DFT results

When a sheet of NbSiSe (P4/nmm) (1 ML) is calculated with PBEsol+DMFT, the electronic heat capacity coefficient γ is 3.204 mJ/(mol K²).
We ran PBEsol+DMFT on a (100) film of SmCoGe (thickness: approx. 11 Å) and found that its electronic heat capacity coefficient γ is 4.188 mJ/(mol K²).
We ran r²SCAN on YPt5 (Cmmm) and found that its energy above hull is 65 meV/atom, its cohesive energy is 6.10 eV/atom, its states at Fermi level is 0.96 per eV per atom, its unenhanced Sommerfeld coefficient is 13.56 mJ/(mol K²), its density is 17.72 g/cm³ and its formation energy with spin-orbit coupling is -0.640 eV/atom.
We ran r²SCAN on PtCu4Ag (P-1) and found that its energy above hull is 87 meV/atom, its cohesive energy is 4.04 eV/atom, its states at Fermi level is 0.34 per eV per atom, its unenhanced Sommerfeld coefficient is 4.80 mJ/(mol K²), its density is 11.7 g/cm³ and its formation energy with spin-orbit coupling is -0.014 eV/atom.
We ran r²SCAN on Ca3Cu2Zn2As4 (P-3m1) and found that its vibrational entropy (50 K) is 37 J/(mol K), its vibrational entropy (100 K) is 131 J/(mol K), its vibrational entropy (200 K) is 283 J/(mol K), its vibrational entropy (298 K) is 385 J/(mol K), its vibrational entropy (600 K) is 571 J/(mol K) and its vibrational entropy (1000 K) is 711 J/(mol K).
We ran r²SCAN on MnPdSi (Pnma) and found that its energy above hull is 10 meV/atom, its cohesive energy is 4.52 eV/atom, its states at Fermi level is 0.32 per eV per atom, its unenhanced Sommerfeld coefficient is 2.22 mJ/(mol K²) and its density is 7.42 g/cm³.
When SnVS3Se (Pm) is calculated with PBEsol+DMFT, the electronic heat capacity coefficient γ is 26.172 mJ/(mol K²).
When Ra3Tc2O9 (R-3m) is calculated with r²SCAN, the energy above hull is 0.0 meV/atom, the cohesive energy is 5.33 eV/atom, the states at Fermi level is 0.31 per eV per atom, the unenhanced Sommerfeld coefficient is 10.2 mJ/(mol K²), the density is 8.21 g/cm³ and the formation energy with spin-orbit coupling is -2.292 eV/atom.
When TiV (Imma) is calculated with PBEsol+DMFT, the electronic heat capacity coefficient γ is 10.552 mJ/(mol K²). In the lab, Ti0.5V0.5 (alloy, bcc, Im-3m) shows a Sommerfeld coefficient of 10.5 mJ/(mol K²).
We ran r²SCAN on ScMoMn4 (F-43m) and found that its energy above hull is 118 meV/atom, its cohesive energy is 3.72 eV/atom, its states at Fermi level is 0.95 per eV per atom, its unenhanced Sommerfeld coefficient is 13.44 mJ/(mol K²) and its density is 6.63 g/cm³.
We ran r²SCAN on CsOsF8 (P4/nmm) and found that its vibrational entropy (50 K) is 69 J/(mol K), its vibrational entropy (100 K) is 127 J/(mol K), its vibrational entropy (200 K) is 216 J/(mol K), its vibrational entropy (298 K) is 288 J/(mol K), its vibrational entropy (600 K) is 441 J/(mol K) and its vibrational entropy (1000 K) is 563 J/(mol K).
When Ti3NS3 (P21/m) is calculated with r²SCAN, the energy above hull is 94 meV/atom, the cohesive energy is 5.59 eV/atom, the states at Fermi level is 0.45 per eV per atom, the unenhanced Sommerfeld coefficient is 7.42 mJ/(mol K²) and the density is 4.00 g/cm³.
We ran r²SCAN on Zn3InGa3 (P63/mmc) and found that its energy above hull is 91 meV/atom, its cohesive energy is 2.10 eV/atom, its states at Fermi level is 0.35 per eV per atom, its unenhanced Sommerfeld coefficient is 5.81 mJ/(mol K²) and its density is 6.78 g/cm³.
When Sc2CoRh3Sn2 (Fmmm) is calculated with PBEsol+DMFT (remark: doubtful: the result may owe much to the strain of another method's geometry), the electronic heat capacity coefficient γ is 13.448 mJ/(mol K²).
When BaZnPb (P63/mmc) is calculated with r²SCAN, the energy above hull is 19 meV/atom, the cohesive energy is 2.66 eV/atom, the states at Fermi level is 0.13 per eV per atom, the unenhanced Sommerfeld coefficient is 0.96 mJ/(mol K²), the density is 6.87 g/cm³ and the formation energy with spin-orbit coupling is -0.572 eV/atom.
When Pd3TeSe (R3) is calculated with PBEsol+DMFT, the electronic heat capacity coefficient γ is 4.330 mJ/(mol K²).
We ran PET-OMAD-S (machine-learned potential) on ScAgSe2 (P-421m) and found that its entropy at 298.15 K is 153.12 J/(mol K).
When Mg12InSn3 (P4/mmm) is calculated with r²SCAN, the energy above hull is 40 meV/atom, the cohesive energy is 2.18 eV/atom, the states at Fermi level is 0.38 per eV per atom, the unenhanced Sommerfeld coefficient is 14.2 mJ/(mol K²), the density is 3.58 g/cm³ and the formation energy with spin-orbit coupling is -0.134 eV/atom.
When Ti3RhC (Cmcm) is calculated with r²SCAN, the energy above hull is 58 meV/atom, the cohesive energy is 6.18 eV/atom, the states at Fermi level is 1.01 per eV per atom, the unenhanced Sommerfeld coefficient is 11.90 mJ/(mol K²) and the density is 6.23 g/cm³.
We ran r²SCAN on InAl3P3As (Pmm2) and found that its lowest optical phonon at the zone centre (negative if imaginary) is 76.25 cm⁻¹, its mean linear thermal expansion coefficient at 300 K is 3.839 10⁻⁶/K, its mean Grüneisen parameter at 300 K is 0.589, its heat capacity at constant pressure at 300 K is 171.44 J/(mol K) and its entropy at 298.15 K is 196.88 J/(mol K).
When Fe2Ni (Immm) ((010)-plane biaxial strain: -1%) is calculated with PBEsol+DMFT, the electronic heat capacity coefficient γ is 36.00 mJ/(mol K²).
When ordered Ta0.5Nb0.5W (Pmmm) ((001)-plane biaxial strain: +1.5%) is calculated with PBEsol+DMFT, the electronic heat capacity coefficient γ is 3.318 mJ/(mol K²).
We ran PBEsol+DMFT on CrRh2 (I4/mmm) and found that its electronic heat capacity coefficient γ is 9.117 mJ/(mol K²).
We ran r²SCAN on Ca3NbO6 (P21/c) and found that its energy above hull is 104 meV/atom, its cohesive energy is 5.95 eV/atom, its states at Fermi level is 0.29 per eV per atom, its unenhanced Sommerfeld coefficient is 6.9 mJ/(mol K²) and its density is 3.87 g/cm³.
When VCr2 (I4/mmm) is calculated with r²SCAN, the energy above hull is 32 meV/atom, the cohesive energy is 3.85 eV/atom, the states at Fermi level is 0.65 per eV per atom, the unenhanced Sommerfeld coefficient is 4.62 mJ/(mol K²) and the density is 6.72 g/cm³.
We ran self-consistent phonons (a learned potential corrected by r²SCAN+rVV10, on DFT's structure as the potential relaxed it when warm) on Ir4Ge3As2Se3 (P1) (temperature: 300) and found that its vibrational free energy at 300 K by SCPH in a potential corrected to r2SCAN is -8.0 meV per atom, its vibrational entropy at 300 K by SCPH in a potential corrected to r2SCAN is 353 J/(mol K), its temperature from which it is stable by SCPH in a potential corrected to r2SCAN is 0.0 K and its anharmonicity σ, without zero-point motion, at 300 K by SCPH in a potential corrected to r2SCAN is 0.14.
When Ba2Ag2NpS5 (C2/m) is calculated with r²SCAN+rVV10, the vibrational entropy (50 K) is 59 J/(mol K), the vibrational entropy (100 K) is 148 J/(mol K), the vibrational entropy (200 K) is 284 J/(mol K), the vibrational entropy (298 K) is 376 J/(mol K), the vibrational entropy (600 K) is 545 J/(mol K) and the vibrational entropy (1000 K) is 671 J/(mol K).
We ran r²SCAN on SrMgPd2Si2 (P-3m1) and found that its energy above hull is 14 meV/atom, its cohesive energy is 4.20 eV/atom, its states at Fermi level is 0.39 per eV per atom, its unenhanced Sommerfeld coefficient is 5.46 mJ/(mol K²) and its density is 5.43 g/cm³.
When Y2CoPtC (P4/mmm) is calculated with PBEsol+DMFT, the electronic heat capacity coefficient γ is 7.080 mJ/(mol K²).
We ran PBEsol+DMFT on HfNbSe2Te2 (P-3m1) and found that its electronic heat capacity coefficient γ is 8.838 mJ/(mol K²).
We ran r²SCAN on BaGa4 (I4/mmm) and found that its energy above hull is 0.0 meV/atom, its cohesive energy is 3.19 eV/atom, its states at Fermi level is 0.25 per eV per atom, its unenhanced Sommerfeld coefficient is 2.90 mJ/(mol K²) and its density is 6.18 g/cm³.
When ordered YGa0.5Al0.5 (P21/m) is calculated with r²SCAN, the energy above hull is 4 meV/atom, the cohesive energy is 4.29 eV/atom, the states at Fermi level is 0.58 per eV per atom, the unenhanced Sommerfeld coefficient is 2.74 mJ/(mol K²) and the density is 4.62 g/cm³.